Calculated properties

r²SCAN gives titanium vanadium carbide (TiV₅C₃) (C2/m, #12) a ħω_p (intraband, unscreened) of 3.28 eV, a lowest unscreened intraband plasma energy over electric-field directions of 2.85 eV, a lowest bulk plasmon energy of 16.52 eV, an absorptance averaged over the solar spectrum in the opaque limit of 43 %, a visible transmittance T_vis at a film thickness of 10 nm of 20 % and a hyperbolic bandwidth of 0.00 eV.
r²SCAN gives Sr3Rh2Sn4 (C2/m) a ħω_p (intraband, unscreened) of 2.79 eV, a lowest unscreened intraband plasma energy over electric-field directions of 2.10 eV, a lowest bulk plasmon energy of 11.77 eV, an absorptance averaged over the solar spectrum in the opaque limit of 50 %, a visible transmittance T_vis at a film thickness of 10 nm of 34 % and a hyperbolic bandwidth of 0.00 eV.
r²SCAN gives MgTi4Rh5 (P4/mmm) a ħω_p (intraband, unscreened) of 4.21 eV, a lowest unscreened intraband plasma energy over electric-field directions of 1.74 eV, a lowest bulk plasmon energy of 11.51 eV, an absorptance averaged over the solar spectrum in the opaque limit of 45 %, a visible transmittance T_vis at a film thickness of 10 nm of 28 % and a hyperbolic bandwidth of 0.00 eV.
r²SCAN gives NbPdCu2 (Pmmn) a ħω_p (intraband, unscreened) of 3.86 eV, a lowest unscreened intraband plasma energy over electric-field directions of 2.77 eV, a lowest bulk plasmon energy of 13.78 eV, an absorptance averaged over the solar spectrum in the opaque limit of 42 %, a visible transmittance T_vis at a film thickness of 10 nm of 19 % and a hyperbolic bandwidth of 0.00 eV.
r²SCAN gives intermetallic Hf₂CrAl (P4/mmm, #123) a ħω_p (intraband, unscreened) of 3.49 eV, a lowest unscreened intraband plasma energy over electric-field directions of 2.93 eV, a lowest bulk plasmon energy of 17.43 eV, an absorptance averaged over the solar spectrum in the opaque limit of 47 %, a visible transmittance T_vis at a film thickness of 10 nm of 16 % and a hyperbolic bandwidth of 0.00 eV.
r²SCAN gives calcium platinum phosphide (Ca₃Pt₂P₄) (C2/m, #12) a ħω_p (intraband, unscreened) of 3.75 eV, a lowest unscreened intraband plasma energy over electric-field directions of 1.82 eV, a lowest bulk plasmon energy of 16.14 eV, an absorptance averaged over the solar spectrum in the opaque limit of 58 %, a visible transmittance T_vis at a film thickness of 10 nm of 37 % and a hyperbolic bandwidth of 0.77 eV.
r²SCAN predicts that intermetallic Mg₃Pd₂In₉ (Immm, #71) has a ħω_p (intraband, unscreened) of 5.40 eV, a lowest unscreened intraband plasma energy over electric-field directions of 5.03 eV, a lowest bulk plasmon energy of 11.77 eV, a −ε′/ε″ (633 nm) of 0.72, an absorptance averaged over the solar spectrum in the opaque limit of 25 % and a visible transmittance T_vis at a film thickness of 10 nm of 16 %.
r²SCAN gives calcium copper gold arsenide (Ca₂Cu₄AuAs₃) (P-4m2, #115) a ħω_p (intraband, unscreened) of 3.76 eV, a lowest unscreened intraband plasma energy over electric-field directions of 2.35 eV, a lowest bulk plasmon energy of 14.21 eV, a −ε′/ε″ (633 nm) of 0.11, an absorptance averaged over the solar spectrum in the opaque limit of 49 % and a visible transmittance T_vis at a film thickness of 10 nm of 37 %.
r²SCAN predicts that BiSi₃Zr₅ (P6₃/mcm, #193) has a ħω_p (intraband, unscreened) of 2.67 eV, a lowest unscreened intraband plasma energy over electric-field directions of 2.14 eV, a lowest bulk plasmon energy of 16.63 eV, an absorptance averaged over the solar spectrum in the opaque limit of 45 %, a visible transmittance T_vis at a film thickness of 10 nm of 25 % and a hyperbolic bandwidth of 0.00 eV.
r²SCAN predicts that lanthanum zinc germanide (La₈Zn₂Ge) (C2/m, #12) has a ħω_p (intraband, unscreened) of 2.21 eV, a lowest unscreened intraband plasma energy over electric-field directions of 1.94 eV, a lowest bulk plasmon energy of 11.23 eV, a −ε′/ε″ (633 nm) of 0.42, an absorptance averaged over the solar spectrum in the opaque limit of 33 % and a visible transmittance T_vis at a film thickness of 10 nm of 21 %.
r²SCAN predicts that scandium titanium tin carbide (ScTiSnC) (P-3m1, #164) has a ħω_p (intraband, unscreened) of 3.68 eV, a lowest unscreened intraband plasma energy over electric-field directions of 1.83 eV, a lowest bulk plasmon energy of 14.87 eV, an absorptance averaged over the solar spectrum in the opaque limit of 47 %, a visible transmittance T_vis at a film thickness of 10 nm of 26 % and a hyperbolic bandwidth of 0.00 eV.
r²SCAN gives O₆ScSr₂Te (R-3, #148) a ħω_p (intraband, unscreened) of 2.36 eV, a lowest bulk plasmon energy of 1.11 eV, an onset of interband transitions of 2.88 eV, an extent of the optically clear region above the plasmon energy of 1.77 eV, an absorptance averaged over the solar spectrum in the opaque limit of 79 % and a visible transmittance T_vis at a film thickness of 10 nm of 97 %.
r²SCAN+rVV10 predicts that InSb-IV (Cmcm, #63) has a ħω_p (intraband, unscreened) of 6.11 eV, a lowest unscreened intraband plasma energy over electric-field directions of 3.63 eV, a lowest bulk plasmon energy of 13.56 eV, a −ε′/ε″ (633 nm) of 0.23, an absorptance averaged over the solar spectrum in the opaque limit of 29 % and a visible transmittance T_vis at a film thickness of 10 nm of 10 %.
r²SCAN predicts that Y2Pt3ZnGa4 (P-4m2) has a ħω_p (intraband, unscreened) of 5.05 eV, a lowest unscreened intraband plasma energy over electric-field directions of 2.99 eV, a lowest bulk plasmon energy of 14.24 eV, a −ε′/ε″ (633 nm) of 0.72, an absorptance averaged over the solar spectrum in the opaque limit of 35 % and a visible transmittance T_vis at a film thickness of 10 nm of 38 %.
r²SCAN gives Pd₅Sb₂Te₂ (C2/m, #12) a ħω_p (intraband, unscreened) of 3.53 eV, a lowest unscreened intraband plasma energy over electric-field directions of 2.92 eV, a lowest bulk plasmon energy of 15.14 eV, a −ε′/ε″ (633 nm) of 0.64, an absorptance averaged over the solar spectrum in the opaque limit of 35 % and a visible transmittance T_vis at a film thickness of 10 nm of 29 %.
r²SCAN predicts that barium strontium gallium germanide (BaSr₂Ga₂Ge₂) (Immm, #71) has a ħω_p (intraband, unscreened) of 2.34 eV, a lowest unscreened intraband plasma energy over electric-field directions of 0.88 eV, a lowest bulk plasmon energy of 0.67 eV, an onset of interband transitions of 0.75 eV, an extent of the optically clear region above the plasmon energy of 0.08 eV and an absorptance averaged over the solar spectrum in the opaque limit of 59 %.